First-principles data

Within r²SCAN+rVV10, amorphous Zr33Hf27Y21Ti19 oxide (remark: a learned potential made the glass) is found to have a mean Born charge of Hf of 5.03 e, a mean Born charge of O of -2.52 e, a mean Born charge of Ti of 4.71 e, a mean Born charge of Y of 3.97 e and a mean Born charge of Zr of 5.12 e.